When Ge1 Mn1 Ni2 O6 (R3) (evaluated at temperature T = 300 K) is calculated with r2SCAN+U, the frequency below which heat is carried (50%) is 90 cm-1 and the frequency below which heat is carried (90%) is 216 cm-1.